When Na3GaP2O8 (P-1, No. 2) is calculated with r2SCAN, the gap slope with pressure is 61.2 meV/GPa, the calculated gap slope with log volume is -3.20 eV, the calculated least direct gap slope with log volume is -3.03 eV and the hydrostatic bulk modulus is 52.3 GPa. When HfMnY2O6 (P2_1/c, No. 14) is calculated with r2SCAN+U, the gap slope with pressure is -40.9 meV/GPa, the calculated gap slope with log volume is 5.77 eV, the log moment slope with log volume is 0.04 and the hydrostatic bulk modulus is 141 GPa.